C49-TiSi2 | r2SCAN | energy above hull (E_hull): 0.0 meV/atom | energy of cohesion: 5.22 eV/atom | density of states at the Fermi energy: 0.24 per eV per atom | γ_band: 1.71 mJ/(mol K²) | calculated density: 4.07 g cm⁻³; vs observed: density = 3.85 g/cm³ (C49, X-ray); TiSi2 (face-centred orthorhombic, Fddd): Sommerfeld coefficient = 3.36 mJ/(mol K²) (single crystal, low-temperature heat capacity)
La3Cu4Al4 in #217 | r2SCAN | energy above hull (E_hull): 56 meV/atom | energy of cohesion: 4.15 eV/atom | density of states at the Fermi energy: 0.58 per eV per atom | γ_band: 15.0 mJ/(mol K²) | calculated density: 5.68 g cm⁻³
NiAu5Sn6 in #148 | PBEsol+DMFT | Sommerfeld constant: 10.82 mJ/(mol K²)
Pd2AgZn9 in #123 | r2SCAN | energy above hull (E_hull): 33 meV/atom | energy of cohesion: 2.26 eV/atom | density of states at the Fermi energy: 0.28 per eV per atom | γ_band: 8.0 mJ/(mol K²) | calculated density: 8.88 g cm⁻³
Gd2CoAl4Ge2 in #139 | r2SCAN | energy above hull (E_hull): 0.0 meV/atom | energy of cohesion: 4.54 eV/atom | density of states at the Fermi energy: 0.22 per eV per atom | γ_band: 4.77 mJ/(mol K²) | calculated density: 6.24 g cm⁻³
Sr3Fe3TaSi2O14 in #150 | a learned potential, harmonic, on a structure that the potential relaxed and DFT didn't | upper edge divided by lower edge of the lowest-frequency gap in the phonon spectrum computed with a machine-learning force field (1 without a gap): 1.03 | zero-point energy from a machine-learned potential: 72.5 meV/atom | harmonic lattice entropy at 298 K from ML force field phonons: 467 J/(mol K)
TiCd2Sn in #123 | PBEsol+DMFT | Sommerfeld constant: 5.900 mJ/(mol K²)
ZnMnScS4 in Imma | r2SCAN | heat capacity at 50 K and constant volume: 35.0 J/(mol K) | heat capacity at 100 K and constant volume: 90.3 J/(mol K) | heat capacity at 200 K and constant volume: 142.8 J/(mol K) | heat capacity at 298 K and constant volume: 158.9 J/(mol K) | heat capacity at 600 K and constant volume: 170.1 J/(mol K) | heat capacity at 1000 K and constant volume: 172.9 J/(mol K)
SrCo2Ge2 in #139 | r2SCAN | energy above hull (E_hull): 0.0 meV/atom | energy of cohesion: 4.16 eV/atom | density of states at the Fermi energy: 0.29 per eV per atom | γ_band: 3.40 mJ/(mol K²) | calculated density: 6.50 g cm⁻³
MnCl6F2 in #12 | r2SCAN+rVV10 | energy above hull (E_hull): 106 meV/atom | energy of cohesion: 2.52 eV/atom | density of states at the Fermi energy: 0.39 per eV per atom | γ_band: 8.28 mJ/(mol K²) | calculated density: 2.63 g cm⁻³
Rb2TlCeSe4 in P2/m | r2SCAN+rVV10 | energy above hull (E_hull): 74 meV/atom | energy of cohesion: 3.74 eV/atom | density of states at the Fermi energy: 0.81 per eV per atom | γ_band: 15.28 mJ/(mol K²) | calculated density: 5.46 g cm⁻³ | ΔHf (incl. SOC): -1.334 eV/atom
BaAuAl2Sn in #107 | r2SCAN | energy above hull (E_hull): 34 meV/atom | energy of cohesion: 3.77 eV/atom | density of states at the Fermi energy: 0.32 per eV per atom | γ_band: 3.75 mJ/(mol K²) | calculated density: 6.87 g cm⁻³ | ΔHf (incl. SOC): -0.611 eV/atom